First-principles data

Zn2SrSi2 (I4/mmm)
functional: DFT (r2SCAN)
energy above hull: 0.0 meV/atom
cohesive energy: 3.18 eV/atom
states at Fermi level: 0.16 per eV per atom
unenhanced Sommerfeld coefficient: 1.85 mJ/(mol K²)
density: 4.80 g/cm³

IrZr2Si2 (Immm)
functional: DFT (r2SCAN)
energy above hull: 34 meV/atom
cohesive energy: 6.65 eV/atom
states at Fermi level: 0.54 per eV per atom
unenhanced Sommerfeld coefficient: 6.35 mJ/(mol K²)
density: 8.56 g/cm³
formation energy with spin-orbit coupling: -1.078 eV/atom

Sn2GaCa6 (P-62m)
functional: DFT (r2SCAN)
energy above hull: 41 meV/atom
cohesive energy: 3.03 eV/atom
states at Fermi level: 0.29 per eV per atom
unenhanced Sommerfeld coefficient: 6.21 mJ/(mol K²)
density: 3.22 g/cm³
formation energy with spin-orbit coupling: -0.606 eV/atom

InY3O (Ama2)
functional: r2SCAN+rVV10
energy above hull: 39 meV/atom
cohesive energy: 5.28 eV/atom
states at Fermi level: 0.38 per eV per atom
unenhanced Sommerfeld coefficient: 4.45 mJ/(mol K²)
density: 5.20 g/cm³

Ba2Ti2Fe2As4O (I4/mmm)
functional: DFT (r2SCAN)
energy above hull: 1 meV/atom
cohesive energy: 4.67 eV/atom
states at Fermi level: 0.21 per eV per atom
unenhanced Sommerfeld coefficient: 5.5 mJ/(mol K²)
density: 5.81 g/cm³

YCr3Fe9 (Imm2)
functional: DFT (r2SCAN)
energy above hull: 96 meV/atom
cohesive energy: 4.26 eV/atom
states at Fermi level: 0.43 per eV per atom
unenhanced Sommerfeld coefficient: 13.3 mJ/(mol K²)
density: 7.02 g/cm³

Zn3AgHf2 (Fmmm)
functional: DFT (r2SCAN)
energy above hull: 72 meV/atom
cohesive energy: 3.50 eV/atom
states at Fermi level: 0.69 per eV per atom
unenhanced Sommerfeld coefficient: 9.72 mJ/(mol K²)
density: 10.72 g/cm³
formation energy with spin-orbit coupling: -0.161 eV/atom

Zn2Rh3Ca (P6/mmm)
functional: DFT (r2SCAN)
energy above hull: 84 meV/atom
cohesive energy: 3.95 eV/atom
states at Fermi level: 0.83 per eV per atom
unenhanced Sommerfeld coefficient: 11.70 mJ/(mol K²)
density: 7.91 g/cm³